[optPBE-vdW] Sr2Cu3AgTe4 in C222, no. 21: unit cell volume = 520.7 Å³, number of atoms in the cell = 20
[r2SCAN] Li4BN2Cl in P4/mmm, no. 123: unit-cell volume (8 atoms) = 105.5 Å³
[PET-MAD-S 1.6+D3(BJ) (machine-learned potential)] TiSiC2 in R3m: conventional cell volume (hexagonal axes) = 138.4 Å³, number of atoms in the cell = 12, volume per atom = 11.54 Å³
[rev-vdW-DF2] 1T-tantalum diselenide in P-3m1, no. 164: unit cell volume (Z = 1) = 65.44 Å³, volume per atom = 21.81 Å³
[r2SCAN] CaMnBi2 in P4/nmm, no. 129: cell volume V = 226.5 Å³, number of formula units Z = 2, volume per atom = 28.31 Å³
[PBE+U] ordered Cs1.5Na0.5FeF4 in C2, no. 5: cell volume V (28 atoms) = 536.5 Å³
[optB86b-vdW] Pd2Pt in Pnma, no. 62: conventional cell volume = 180.2 Å³, number of formula units Z = 4
[r2SCAN+rVV10] LiSrBi2Br in P4/nmm, no. 129: conventional cell volume (Z = 2) = 288.1 Å³
[HSE06] MgHgZn2Te4 in Amm2, no. 38: unit cell volume = 506.7 Å³, number of formula units Z = 2
[PBEsol] SrAl4 in I4/mmm, no. 139: cell volume V = 217.6 Å³, number of atoms in the cell = 10
[HSE06] Ca4Cu3In2P5 in P-6m2, no. 187: unit-cell volume = 292.3 Å³, number of atoms in the cell = 14
[PBEsol] GaAl2N3 in P3m1: cell volume (6 atoms) = 64.66 Å³
[PBEsol] MgSe2 in Pnnm, no. 58: cell volume V = 136.8 Å³, number of formula units Z = 2
[HSE06] Mg2SnTa2O9 in Cc: unit cell volume = 638.4 Å³, number of atoms in the cell = 56, volume per atom = 11.40 Å³
[PBE] Na2CaNI in P4/mmm: unit cell volume = 116.7 Å³, number of formula units Z = 1
[PET-OMat-S (machine-learned potential)] GaAl5As6 in Cm: unit cell volume (24 atoms) = 566.1 Å³